DFT results

According to r²SCAN+rVV10, a (112) slab of ordered InSb0.5P0.5 (#115) (top layer In, then SbP) has a specific surface energy of 0.6 J/m².
According to r²SCAN+D3(BJ), Pt2TiS5Se (#156) ((0001) in-plane biaxial strain of -1%) has a lattice parameter a of 3.491 Å, a lattice parameter c of 16.43 Å, a theoretical density of 6.486 g/cm³, a mean nearest-neighbor separation of 2.404 Å, a shortest Ti nearest-neighbour distance of 2.414 Å and a largest Ti–ligand distance in the first coordination shell of 2.560 Å.
According to r²SCAN, mertieite (Pd8Sb3) has a shear modulus of elasticity of 35.1 GPa, an E-modulus of 97.6 GPa, a ν of 0.39, a theoretical density of 11 g/cm³, a modulus of hydrostatic compression of 146 GPa and a universal elastic anisotropy (AU) of 0.33.
At the r²SCAN level, Rh4FeHf5 (#123) (remark: metallic, and in good metals electrons carry most of the heat) shows a ratio of bulk to shear moduli (K/G) of 3.80, a longitudinal wave speed cL of 4.23 km s⁻¹, a shear sound velocity of 1.87 km s⁻¹, a Debye sound velocity vD of 2.11 km s⁻¹, a θD of 244 K and a lower limit of lattice thermal conductivity of 0.67 W/m·K.